Crystal  Symmetry  System  Method  Remark  Result
In11Sb3O24  No. 1  -  r2SCAN  -  elastic constant (C11) 302 GPa; elastic constant (C12) 109 GPa; elastic constant (C13) 120 GPa; elastic constant (C22) 297 GPa; elastic constant (C23) 111 GPa; elastic constant (C33) 292 GPa
Ti3Mg2O8  No. 12  -  r2SCAN  -  field gradient Vzz (Mg) 0.49 ×10²¹ V/m²; field gradient's asymmetry (Mg) 0.76; quadrupole coupling size (Mg) 2.34 MHz; highest NQR line (Mg) 0.645 MHz
Ti3Zn2O8  No. 12  V_{Ti}^0 defect, Wyckoff position 4h (0, 0.27, 0.5), in the Ti-rich limit  r2SCAN  -  unrelaxed formation energy 16.29 eV; change of net moment 2 μB
As2OS2  No. 129  -  rVV10  doubtful: the gap is so narrow that the bands may be inverted  hole mass (harmonic mean over directions) 0.082 m_e
LaSr2SbO6  No. 14  (10-1) slab, outermost layer O, subsurface O and O  r2SCAN  -  outer atoms move out from slab middle (O) -0.39 Å
SrVO2(PO4)  P21/c  -  r2SCAN shifted to the HSE06 gap  -  onset of direct absorption at 1 per μm 4.21 eV; calculated onset above band gap 0.13 eV; onset of direct absorption at 10 per μm 4.44 eV; direct absorption at 589 nm 0.00 per μm; efficiency of an ideal solar cell 0.5 μm thick by direct absorption 0.0 %
LiTi3O6  Cm  -  HSE06  -  sizes of the largest moments within atomic spheres (Ti) 0.65 μB
Ga3Sr3N5  No. 2  300 K  r2SCAN  -  cubic forces at classical thermal displacements percent of harmonic 17; four phonon percent of heat carrying phonons scattering 8; tunnelling percent of conductivity 9
Tm2SiO5  P21/c  -  r2SCAN  -  shear modulus 51.5 GPa; Young's modulus 135 GPa; Poisson ratio 0.31; density 7.68 g/cm³; hydrostatic bulk modulus 87.4 GPa; universal anisotropy index 4.8
TlInCl6  C2  -1.2% biaxial strain in the (001) plane  mBEEF  -  calculated smallest direct gap 3.083 eV
MgRb4F6  No. 167  -  r2SCAN  -  elastic constant (C11) 50.5 GPa; elastic constant (C12) 20.3 GPa; elastic constant (C13) 16.1 GPa; elastic constant (C33) 78.5 GPa; elastic constant (C44) 15.6 GPa; elastic constant (C14) -1.6 GPa
LuCr4Am3O12  Pm  -  r2SCAN+U  -  nearest neighbours (Cr–O) 1.96 Å; nearest neighbours (Lu–O) 2.19 Å; nearest neighbours (Am–O) 2.31 Å
GaZnTiHf  No. 119  -  PBEsol  -  lowest optical phonon at the zone centre (negative if imaginary) 155.5 cm⁻¹
a-S44Se36Ga20  -  -  r2SCAN+rVV10  a learned potential made the glass; this method failed its lab check; its conductivities tend to be low  Allen-Feldman thermal conductivity at 300 K 0.164 W/(m K); thermal diffusivity at 300 K 0.115 mm²/s
RbAuS  Cmcm  -  r2SCAN+rVV10 shifted to the HSE06 gap  -  onset of direct absorption at 1 per μm 3.42 eV; calculated onset above band gap 0.55 eV; onset of direct absorption at 10 per μm 3.79 eV; direct absorption at 589 nm 0.00 per μm; efficiency of an ideal solar cell 0.5 μm thick by direct absorption 1.9 %
ordered HgSe0.5Te0.5  No. 115  (100) slab, film 20.2 angstroms in thickness  HISS+SOC  -  surface ionization energy 5.4 eV
SnPd14V  No. 123  -  r2SCAN  -  volume 15 Å³ per atom
BaCa(CO3)2 (barium calcium carbonate)  No. 11  (001) slab, outermost layer O, subsurface C, from the bulk band edges  r2SCAN  -  surface electron affinity 1.4 eV
Hf4FeBi2  I4/mcm  -  r2SCAN  -  plasma frequency 1.91 eV; rms Fermi velocity 2.32 ×10⁵ m/s; resistivity times mean free path 35.1 ×10⁻¹⁶ Ω m²; lowest plasma frequency 1.58 eV; highest plasma frequency 2.42 eV; resistivity times mean free path along best axis 21.1 ×10⁻¹⁶ Ω m²
LaTa3O9  Pnma  Ta vacancy, site 4a at 0 0 0, in the growth that favours it most  r2SCAN with HSE06 band edges  -  formation energy with Fermi level at valence band top (charge +3) 3.73 eV; formation energy with Fermi level at valence band top (charge +2) 4.28 eV; formation energy with Fermi level at valence band top (charge 0) 6.75 eV; formation energy with Fermi level at valence band top (charge -1) 8.26 eV; formation energy with Fermi level at valence band top (charge -2) 10.46 eV; formation energy with Fermi level at valence band top (charge -3) 12.47 eV
NaK3Cs4Br8  No. 166  -  r2SCAN+rVV10  -  hole mass (in the ab plane) 4.1 m_e; hole mass (along c) 3.6 m_e
PdSrSb  No. 187  +1% [1-100] uniaxial strain  r2SCAN  -  lowest optical phonon at the zone centre (negative if imaginary) 89.61 cm⁻¹
GaInAg2Se2Te2  No. 5  Br_{Se} defect, 1 out of 8  PBEsol  -  substitution energy 0.5 eV
KNa3Pt2H4  P-4m2  -  PBEsol  -  lowest optical phonon at the zone centre (negative if imaginary) 54.77 cm⁻¹